According to PBEsol, VSn₂ (Fddd, orthorhombic) has a volume of the conventional unit cell of 942.0 Å³, a number of atoms in the cell of 48 and a volume per atom of 19.62 Å³.